aluminum thiophosphate (AlPS4) in I222, #23 / rev-vdW-DF2 / unit cell volume 289.0 Å³ / number of formula units Z 2